Calculated properties

## CsLiHgSe2 (I-4m2)
PET-MAD-S 1.6 (machine-learned potential) results
unit cell volume (Z = 2): 289.9 Å³

## ZnNi5 (R32)
PET-OMat-S (machine-learned potential) results
volume of the unit cell (hexagonal axes): 200.9 Å³
number of atoms in the cell: 18

## SrHg2As2 (I4/mmm)
PET-OMat-S (machine-learned potential) results
unit-cell volume: 264.2 Å³
number of atoms in the cell: 10
volume per atom: 26.42 Å³

## ScTiMo4 (F-43m)
optB88-vdW results
unit cell volume: 418.7 Å³
number of formula units Z: 4

## Co2Pd4Ni3 (C2/m)
EAM (force field) results
cell volume V (Z = 2): 233.3 Å³

## Na5Li(C2O4)3 (P1)
r²SCAN+rVV10 results
cell volume V (48 atoms): 531.8 Å³

## Cs7Cu6F19 (P21/c)
r²SCAN+U results
unit-cell volume: 1129 Å³
number of formula units Z: 2
volume per atom: 17.64 Å³

## ZrVRu2 (P4/mmm)
r2SCAN results
cell volume: 61.77 Å³
number of formula units Z: 1

## CdCl2-type cobalt chloride
optB88-vdW results
cell volume V (hexagonal axes): 184.0 Å³
number of formula units Z: 3

## HgPb3S2Te2 (Cm)
r2SCAN results
cell volume V: 543.2 Å³
number of atoms in the cell: 16

## LuCoSn (Pnma)
r2SCAN results
conventional cell volume: 238.1 Å³
number of formula units Z: 4

## Mg5Au2In2 (Cmce)
r2SCAN results
unit-cell volume (Z = 4): 790.9 Å³
volume per atom: 21.97 Å³

## Ti3TlN (Pm-3m)
r²SCAN+rVV10 results
volume of the conventional unit cell: 73.75 Å³
number of formula units Z: 1

## TlGaAlSb3 (P3m1)
PET-MAD-S 1.6 (machine-learned potential) results
conventional cell volume: 190.8 Å³
number of atoms in the cell: 6

## BaPt2Au3 (Cmmm)
HSE06 results
unit cell volume: 251.6 Å³
number of atoms in the cell: 12

## SC16 gallium arsenide
PET-OMAD-S+D3(BJ) (machine-learned potential) results
cell volume V (Z = 8): 320.8 Å³